First-principles data

PrAs [Fm-3m] by LDA -> unit cell volume (8 atoms) 211.3 Å³, volume per atom 26.41 Å³
hexagonal Ta3In [P6_3/mmc, No. 194] by HSE03 -> volume of the conventional unit cell 151.0 Å³, number of atoms in the cell 8
orthorhombic ordered TlOCl0.5I0.5 [Pmm2, No. 25] by r2SCAN+D3(BJ) -> unit cell volume (6 atoms) 141.6 Å³, volume per atom 23.59 Å³
rhombohedral W3Mo3Te8 [R3, No. 146] by r2SCAN+rVV10 -> cell volume (hexagonal axes) 1077 Å³, number of formula units Z 3
RbLaF4 [Pnma] by r2SCAN -> cell volume 402.5 Å³, number of formula units Z 4
tetragonal Ba6Mg21Al2 [I4/mmm, No. 139] by r2SCAN -> volume of the conventional unit cell (58 atoms) 1702 Å³, volume per atom 29.35 Å³
hexagonal La5Au3 [P6_3/mcm, No. 193] by r2SCAN -> unit cell volume (Z = 2) 482.4 Å³, volume per atom 30.15 Å³
fcc PdH by PBE+D3 -> unit-cell volume (Z = 4) 67.84 Å³